Calculated properties

ZnGa2SiAs4 in I-4
functional: r2SCAN meta-GGA
unit cell volume (16 atoms): 353.4 Å³
volume per atom: 22.09 Å³

In6Ga6As2PSb9 in No. 1
functional: r2SCAN meta-GGA
unit cell volume (24 atoms): 721.2 Å³
volume per atom: 30.05 Å³

Ba2Ag2ZrSe4S in No. 8
functional: r2SCAN meta-GGA
cell volume (Z = 2): 528.8 Å³
volume per atom: 26.44 Å³

LaY2H6 in I4/mmm
functional: r2SCAN meta-GGA
unit cell volume (18 atoms): 230.4 Å³
volume per atom: 12.80 Å³